Computed values

1. AgAuBaGeSe₄ (space group C2, No. 5): r2SCAN+rVV10 and r2SCAN elastic constant (C11) 75.2 GPa, elastic constant (C12) 26.1 GPa, elastic constant (C13) 32.3 GPa, elastic constant (C22) 45.1 GPa, elastic constant (C23) 25.2 GPa, elastic constant (C33) 66.5 GPa
2. Sr₂AmNbO₆ (strontium americium niobium oxide) (space group P2₁/c, No. 14): r2SCAN field gradient Vzz (Sr) -5.23 ×10²¹ V/m², field gradient's asymmetry (Sr) 0.20, quadrupole coupling size (Sr) 38.6 MHz, highest NQR line (Sr) 6.41 MHz, field gradient Vzz (Nb) 1.73 ×10²¹ V/m², field gradient's asymmetry (Nb) 0.87
3. LiLuPdSi (lithium lutetium palladium silicide) (space group F4̄3m, No. 216): r2SCAN electrons per atom (filled shells, Si 3p) 3.3, band centre from the valence band top (filled shells, Si 3p) -2.91 eV
4. TaNbCS2 (space group P3m1): r2SCAN+rVV10 nearest neighbours (Ta–C) 2.22 Å, nearest neighbours (Nb–C) 2.25 Å, nearest neighbours (Ta–S) 2.48 Å, nearest neighbours (Nb–S) 2.49 Å
5. ordered Cd₀.₈Hg₀.₂S₀.₄Te₀.₆ (space group Cm, No. 8): PBEsol (remark: doubtful: the gap is so narrow that the bands may be inverted) hole mass (harmonic mean over directions) 0.093 m_e
6. Ba₂MgTe₃ (barium magnesium telluride) (space group Pnma, No. 62): diffusion Monte Carlo on cohesion (with LDA's fixed nodes) cohesive energy by diffusion Monte Carlo 3.91 eV per atom
7. Ca2Pd4GaAl3 (space group P-4m2): r2SCAN plasma frequency 5.25 eV, rms Fermi velocity 6.76 ×10⁵ m/s, resistivity times mean free path 12.7 ×10⁻¹⁶ Ω m², lowest plasma frequency 3.99 eV, highest plasma frequency 5.77 eV, resistivity times mean free path along best axis 10.4 ×10⁻¹⁶ Ω m²
8. InAlO₃ (indium aluminum oxide) (space group Pnma, No. 62): r2SCAN calculated band gap 3.21 eV
9. monoclinic strontium metaniobate, neutral vacant Sr site (VSr), Sr-rich regime: r2SCAN formation energy 10.77 eV
10. CdGa₂S₃Se (space group P1, No. 1): SOGGA hole mass (harmonic mean over directions) 0.413 m_e
11. CaAg₅In intermetallic (space group I4̄m2, No. 119): r2SCAN calculated band gap 0.00 eV
12. ErCo₃P₂ (erbium cobalt phosphide) (space group Pmmn, No. 59): r2SCAN states at the Fermi level 0.43 per eV per atom